First-principles data

AgZnTe2 (Cm) was studied in r2SCAN meta-GGA (remark: doubtful: it includes the strain energy of another functional's geometry), where its total-energy difference E − E(ordered I-42d) equals -12.90 meV/atom.
Cd1 Sb2 Sn1 (Pmn2<sub>1</sub>) was studied in DFT-LDA (remark: doubtful: it includes the strain energy of another functional's geometry), where its total-energy difference E − E(ordered I-42d) equals 34.42 meV/atom.